When CaGeTe2 [R-3m] is calculated with r2SCAN+rVV10, the net moment is 0.00 μB/atom.
When monoclinic NiPt3W [C2/c] is calculated with r²SCAN, the net moment is 0.00 μB/atom.
We ran r2SCAN+rVV10 on orthorhombic K2P3Rb2 [Cmcm] and found that its net moment is 0.00 μB/atom.
We ran r²SCAN on KCeBe2H8 [R-3m] and found that its net moment is 0.00 μB/atom.
When tetragonal IrMnPd [P4/nmm] is calculated with r²SCAN, the net moment is 0.00 μB/atom.
When triclinic NaO25P2W7 [P1] is calculated with r2SCAN+U, the net moment is 0.01 μB/atom.
We ran r²SCAN on orthorhombic Fe14MnSi [Cmmm] and found that its net moment is 2.43 μB/atom.
When orthorhombic In24O56TaV7 [Fmm2] is calculated with r²SCAN, the net moment is 0.00 μB/atom.
When CaMn2SbO4 [C2/c] is calculated with r2SCAN+U, the net moment is 0.01 μB/atom.
We ran r2SCAN+rVV10 on monoclinic Np3Rb3Se8Sn [P2/m] and found that its net moment is 0.73 μB/atom.
When tetragonal CoGaSc2 [P4/mmm] is calculated with HSE06, the net moment is 0.28 μB/atom.
We ran r²SCAN on orthorhombic NbO7Y3 [C2221] and found that its net moment is 0.00 μB/atom.
When tetragonal ordered Sc0.8Al0.2N [I4/m] is calculated with r²SCAN, the net moment is 0.00 μB/atom.
We ran HISS on monoclinic Hf2MnS3Se3 [Cm] (with the lattice vectors of Ti2MnSe3S3) and found that its net moment is 0.33 μB/atom.
We ran r²SCAN on monoclinic AlLa5 [C2/m] and found that its net moment is 0.00 μB/atom.
When trigonal Br6CsNpV [P312] is calculated with r2SCAN+U, the net moment is 0.78 μB/atom.